First-principles data

1. ZnAl4O7 (space group C2/c), holes: r²SCAN + spin-orbit coupling (remark: The holes are so heavy that they may hop rather than move in bands, which the calculation assumes) peak τ-scaled power factor σS²/τ at 300 K 6.4 ×10¹⁰ W/(m K² s), peak τ-scaled power factor σS²/τ at 600 K 6.7 ×10¹⁰ W/(m K² s), peak τ-scaled power factor σS²/τ at 900 K 6.5 ×10¹⁰ W/(m K² s)
2. Zn5TeSe4 (space group R3m), electrons: HSE06 + spin-orbit coupling peak τ-scaled power factor σS²/τ at 300 K 1.5 ×10¹⁰ W/(m K² s), peak τ-scaled power factor σS²/τ at 600 K 4.0 ×10¹⁰ W/(m K² s), peak τ-scaled power factor σS²/τ at 900 K 7.1 ×10¹⁰ W/(m K² s)
3. BaY2F8 (space group C2/m), holes: r²SCAN + spin-orbit coupling (remark: The holes are so heavy that they may hop rather than move in bands, which the calculation assumes) peak τ-scaled power factor σS²/τ at 300 K 4.7 ×10¹⁰ W/(m K² s), peak τ-scaled power factor σS²/τ at 600 K 4.1 ×10¹⁰ W/(m K² s), peak τ-scaled power factor σS²/τ at 900 K 4.6 ×10¹⁰ W/(m K² s)
4. ordered ZnTe0.25Se0.75 (space group P-43m), holes: r²SCAN + spin-orbit coupling peak τ-scaled power factor σS²/τ at 300 K 6.3 ×10¹⁰ W/(m K² s), peak τ-scaled power factor σS²/τ at 600 K 21 ×10¹⁰ W/(m K² s), peak τ-scaled power factor σS²/τ at 900 K 44 ×10¹⁰ W/(m K² s)
5. Y3CuGeSe7 (space group P63), electrons: HSE06 + spin-orbit coupling peak τ-scaled power factor σS²/τ at 300 K 6.1 ×10¹⁰ W/(m K² s), peak τ-scaled power factor σS²/τ at 600 K 16 ×10¹⁰ W/(m K² s), peak τ-scaled power factor σS²/τ at 900 K 23 ×10¹⁰ W/(m K² s)
6. Bi4O4Se3 (space group Amm2), holes: r²SCAN + spin-orbit coupling (remark: The undoped crystal's own electrons and holes change the coefficient by 10 μV/K or more up to 10¹⁹ per cm³ at 600 K and up to 10¹⁹ at 900 K, and the second set's often at heavier doping and lower temperature too. Those values hang on the gap, and on giving electrons and holes the same relaxation time. r2SCAN usually makes a gap too narrow. HSE06 gives these bands a gap of 0.71 eV) peak τ-scaled power factor σS²/τ at 300 K 8.8 ×10¹⁰ W/(m K² s), peak τ-scaled power factor σS²/τ at 600 K 16 ×10¹⁰ W/(m K² s), peak τ-scaled power factor σS²/τ at 900 K 21 ×10¹⁰ W/(m K² s)
7. Li2BeSiO4 (space group Pc), electrons: r²SCAN + spin-orbit coupling peak τ-scaled power factor σS²/τ at 300 K 3.1 ×10¹⁰ W/(m K² s), peak τ-scaled power factor σS²/τ at 600 K 8.6 ×10¹⁰ W/(m K² s), peak τ-scaled power factor σS²/τ at 900 K 16 ×10¹⁰ W/(m K² s)
8. MgZn3S4 (space group Pm), holes: HSE06 + spin-orbit coupling peak τ-scaled power factor σS²/τ at 300 K 11 ×10¹⁰ W/(m K² s), peak τ-scaled power factor σS²/τ at 600 K 34 ×10¹⁰ W/(m K² s), peak τ-scaled power factor σS²/τ at 900 K 57 ×10¹⁰ W/(m K² s)
9. LiBeBO3 (space group P-1), holes: r²SCAN + spin-orbit coupling (remark: The holes are so heavy that they may hop rather than move in bands, which the calculation assumes) peak τ-scaled power factor σS²/τ at 300 K 19 ×10¹⁰ W/(m K² s), peak τ-scaled power factor σS²/τ at 600 K 22 ×10¹⁰ W/(m K² s), peak τ-scaled power factor σS²/τ at 900 K 21 ×10¹⁰ W/(m K² s)
10. Sr2BiAlS5 (space group Cmc21), electrons in the conduction band: HSE06 + spin-orbit coupling peak τ-scaled power factor σS²/τ at 300 K 8.5 ×10¹⁰ W/(m K² s), peak τ-scaled power factor σS²/τ at 600 K 17 ×10¹⁰ W/(m K² s), peak τ-scaled power factor σS²/τ at 900 K 21 ×10¹⁰ W/(m K² s)
11. NbNiAs (space group Pnma), electrons in the conduction band: HSE06 + spin-orbit coupling peak τ-scaled power factor σS²/τ at 300 K 19 ×10¹⁰ W/(m K² s), peak τ-scaled power factor σS²/τ at 600 K 36 ×10¹⁰ W/(m K² s), peak τ-scaled power factor σS²/τ at 900 K 29 ×10¹⁰ W/(m K² s)
12. alpha-Bi2Mo3O12, holes: HSE06 hybrid DFT peak τ-scaled power factor σS²/τ at 300 K 7.7 ×10¹⁰ W/(m K² s), peak τ-scaled power factor σS²/τ at 600 K 13 ×10¹⁰ W/(m K² s), peak τ-scaled power factor σS²/τ at 900 K 16 ×10¹⁰ W/(m K² s)